DFT results

With r²SCAN+rVV10, we obtain for LiTcO2F4 [P-421m] a nearest-neighbour bond length d(Tc–O) of 1.66 Å, a nearest-neighbour bond length d(Tc–F) of 1.87 Å and a nearest-neighbour bond length d(Li–F) of 1.97 Å.

Calculations on Ca6Pb2NCl [Fm-3m] with r²SCAN+rVV10 yield an average atomic basin volume of calcium from Bader analysis of 15.4 Å3, an average atomic basin volume of lead from Bader analysis of 61.4 Å3, an average atomic basin volume of nitrogen from Bader analysis of 18.6 Å3 and an average atomic basin volume of chlorine from Bader analysis of 26.2 Å3.

With PBEsol, we obtain for Se substituting for S (4-fold site) in BaCe2ZnS5 [I4/mcm] (1 in 20) an a of 7.749 Å, a c lattice constant of 13.48 Å, an average bond length at the dopant site (4 nearest neighbors) of 2.980 Å and a ΔV_atom/V_atom of 0.672 %.

Calculations on LaPd2Au10 [Fmmm] with r2SCAN yield a lightness (L*) of 80, a CIE a* of 0.00, a CIE 1976 b* coordinate of 4 and a C* (CIELAB color) of 4.

Calculations on rhombohedral nickel(III) fluoride [R-3c] with r2SCAN yield a lowest zone-centre optic mode frequency (negative when imaginary) of -423.6 cm⁻¹.

With r2SCAN, we obtain for Sr2CoFeO6 [Cmmm] a magnon bandwidth of 394 meV.

Calculations on Cu2CdGeTeSe3(20-1) [Cm] (terminated by CdSe2 over Ge, from the bulk band edges) with r²SCAN+rVV10 yield a VBM depth below vacuum of 5.3 eV.

With PBEsol, we obtain for Ti2Mo2AgCu3 [P4mm] a DOS within ~0.2 eV of EF of 1.008 states/eV per atom.

With r2SCAN, we obtain for Rh5PtZn6 [Cmmm] an incompressibility of 197 GPa.

Calculations on FePdSb [P4/nmm] (spins up-down-up-down) with r2SCAN yield a calculated VBM–CBM gap of 0.0 eV.

Calculations on zinc-blende AlAs [F-43m] (-2% biaxial strain in the (111) plane) with PBEsol yield a lowest zone-centre optic mode frequency (negative when imaginary) of 362.2 cm⁻¹, a direction-averaged optical dielectric constant of 9.424, a static refractive index n(0) averaged over directions of 3.070 and a birefringence Δn (ne − no) of 0.042. Experiment gives unstrained AlAs (F-43m) a refractive index of 2.98 (at 870 nm). Experiment gives unstrained AlAs (zincblende, F-43m) an electronic permittivity of 8.16.

With r²SCAN+rVV10, we obtain for AgMnInTe3 [Cm] a Pugh's ratio B/G of 3.46, a longitudinal speed of sound of 3.27 km/s, a transverse elastic wave velocity vt of 1.49 km/s, an average sound speed v_avg of 1.68 km/s, a θD of 157 K and a lower limit of lattice thermal conductivity of 0.34 W/m·K.

Calculations on NiSnF6 [R-3] (at 10 GPa) with HSE06 yield a lowest zone-centre optic mode frequency (negative when imaginary) of 157.4 cm⁻¹.

With r²SCAN+U shifted to the HSE06 gap, we obtain for FeSb2O4 [P4_2/m] a n(E ⊥ c) at 589 nm of 2.29 and an index of refraction for c-polarized light (589 nm) of 2.22.

Calculations on CsRbNiH4 [I-4m2] with HSE06 yield a volume per atom of 22 Å³/atom.

With r²SCAN+rVV10, we obtain for C8H10CuNS [R3] a number of electrons in occupied 2p states per N atom of 3.2, an occupied N 2p band centre relative to the VBM of -5.96 eV, a number of electrons in occupied 1s states per H atom of 0.6, an occupied H 1s band centre relative to the VBM of -6.61 eV, a number of electrons in occupied 3d states per Cu atom of 9.8 and an occupied Cu 3d band centre relative to the VBM of -1.62 eV.